Within HSE06, Li6MgO4 in Fd-3m is found to have a calculated minimum vertical gap between the valence and conduction bands of 5.54 eV.

K7NbAs4 in Pmn2_1 was studied in r2SCAN+rVV10, where its As 4p-band center vs. VBM (occupied states) equals -1.05 eV.

Within r2SCAN, KZnInF6 in P-31c is found to have an electric field gradient V_zz at K of -0.89 ×10²¹ V/m², a K quadrupolar asymmetry parameter η_Q of 0.00, a K NQCC (absolute value) of 1.29 MHz, a highest NQR transition frequency for K of 0.646 MHz, an electric field gradient V_zz at Zn of 0.90 ×10²¹ V/m² and a Zn quadrupolar asymmetry parameter η_Q of 0.00.

Within r2SCAN, CuZn3O(PO4)2 in C2/m (remark: elastically unstable) is found to have a C11 of 225 GPa, a C12 of 115 GPa, a C13 of 102 GPa, a C22 of 200 GPa, a C23 of 84.6 GPa and a C33 of 212 GPa.

the junction between lead hafnate and LaSc0.25Y0.75O3, (001) orientation, at the in-plane lattice constant of PbHfO3 was studied in a dielectric-dependent hybrid+SOC (remark: this method failed a lab check: barrier for electrons), where its conduction band offset of LaSc0.25Y0.75O3 with respect to PbHfO3 equals 2.514 eV.

La3Al2Ge4 in C2/m was studied in r2SCAN, where its bare intraband plasma frequency ħω_p equals 3.67 eV, its minimum unscreened plasma energy over polarizations equals 2.93 eV, its energy of the lowest plasmon mode equals 13.95 eV, its −ε′/ε″ (633 nm) equals 0.46, its fraction of incident sunlight absorbed by an opaque specimen equals 41 % and its visible light transmittance of a 10 nm film equals 35 %.

Within r2SCAN, LaRu2P2 in I4/mmm is found to have a C11 of 296 GPa, a C12 of 114 GPa, a C13 of 78.7 GPa, a C33 of 124 GPa, a C44 of 46.7 GPa and a C66 of 141 GPa.

The (001) facet of InSbSe3 in Pnma (Se termination above Sb, from the bulk band edges) was studied in r2SCAN+rVV10, where its E_vac − E_CBM equals 4.55 eV.

Within PBEsol, BaMgO2 in P4/nmm (remark: doubtful) is found to have a directional harmonic mean hole mass ⟨1/m_h*⟩⁻¹ of 1.476 m_0.

HfB2O5 in P21/c was studied in HSE06, where its calculated minimum vertical gap between the valence and conduction bands equals 6.42 eV, its calculated energy gap including spin-orbit interaction equals 6.27 eV and its calculated minimum direct band gap with spin-orbit coupling equals 6.42 eV.

The (110) facet of strontium pyrotantalate (Sr2Ta2O7) in C2/m (16.7 Å thick film) was studied in r2SCAN, where its specific surface energy equals 0.64 J/m2.

Within r2SCAN+rVV10, the (0001) facet of RbGdSe2 in R-3m (a half layer of Rb termination above Se) is found to have an outward shift δz of outer Rb atoms with respect to mid-slab of -0.31 Å.

C6H8CdClO3P in C2/c was studied in r2SCAN+rVV10, where its closest H–O contact distance equals 0.97 Å, its closest H–C contact distance equals 1.08 Å, its nearest-neighbour C–C distance equals 1.39 Å, its closest H–P contact distance equals 1.41 Å, its closest P–O contact distance equals 1.52 Å and its closest Cd–O contact distance equals 2.25 Å.

Ca2MnPt4Si3 in P-4m2 was studied in r2SCAN, where its Ca 3d partial density of states at the Fermi level per eV per Ca atom equals 0.31, its Mn 3d partial density of states at the Fermi level per eV per Mn atom equals 0.21, its Pt 5d partial density of states at the Fermi level per eV per Pt atom equals 0.27 and its Si 3p partial density of states at the Fermi level per eV per Si atom equals 0.45.

Within r2SCAN, Hf2Ni2Cu in P4/mbm is found to have a density of states at the Fermi level with spin-orbit coupling of 0.59 per eV per atom and a spin-orbit-corrected cohesive energy E_coh of 5.38 eV atom⁻¹.

BaLa2S4 in Pnma was studied in r2SCAN+rVV10, where its Ba-projected ⟨ω_ph⟩ equals 89 cm⁻¹, its La-projected ⟨ω_ph⟩ equals 112 cm⁻¹ and its S-projected ⟨ω_ph⟩ equals 204 cm⁻¹.

Within r2SCAN+U, NiRhO4 in I4_1md is found to have a ratio of absorption cross-section to particle volume for a small sphere suspended in water at wavelengths of 400 to 700 nm of 25 μm²/μm³ and a ratio of absorption cross-section to particle volume for a small sphere suspended in water at wavelengths of 700 to 1350 nm of 10 μm²/μm³.

Within r2SCAN, Mn5Si in P4/mmm is found to have a color coordinate L* of 76, an a* of -1, a colour coordinate b* of 3 and a C*_ab of 3.

Within HSE06, Cs4AuHCl2 in P2/m (uniaxially strained by +0.5% along [010]) is found to have a calculated E_g (direct) of 3.342 eV, an elastic strain energy of 0.040 meV atom⁻¹ and a uniaxial stress σ (positive in tension) of 0.058 GPa.

K3PoF in Pm-3m was studied in r2SCAN+rVV10, where its ratio of bulk modulus to shear modulus equals 1.45, its longitudinal sound velocity equals 3.38 km s⁻¹, its shear sound velocity equals 2.02 km s⁻¹, its mean acoustic wave velocity equals 2.24 km s⁻¹, its Θ_D equals 216 K and its minimum lattice thermal conductivity equals 0.43 W/(m K).

CrSe2 in R3m (at 600 K) was studied in r2SCAN+rVV10, where its frequency at which the normalised accumulated lattice thermal conductivity for 100 nm crystallites reaches 50% equals 79 cm⁻¹ and its frequency at which the normalised accumulated lattice thermal conductivity for 100 nm crystallites reaches 90% equals 123 cm⁻¹.

Within HSE06+SOC, p-type conduction in pyrite-type platinum diphosphide in Pa-3 is found to have a Seebeck coefficient at 300 K and a carrier concentration of 1e+18 cm⁻³ of 533 μV/K, a Seebeck coefficient at 300 K and a carrier concentration of 1e+19 cm⁻³ of 336 μV/K, a Seebeck coefficient at 300 K and a carrier concentration of 1e+20 cm⁻³ of 153 μV/K and a Seebeck coefficient at 300 K and a carrier concentration of 1e+21 cm⁻³ of 42 μV/K.

Sm3NS3 in Pnma was studied in r2SCAN shifted to the HSE06 gap (remark: 4f levels left out), where its calculated blueshift of the absorption onset from the bandgap equals 0.56 eV, its photon energy hν at the 10 per micron onset of direct absorption equals 3.33 eV, its optical absorption coefficient for vertical transitions at a wavelength of 589 nm equals 0.00 per μm and its ideal solar conversion efficiency of a 0.5 micron thick PV cell without phonon-assisted absorption equals 8.7 %.

Within HSE06, Ag2CoF5 in Pbam is found to have a calculated band gap in one spin channel of 3.98 eV.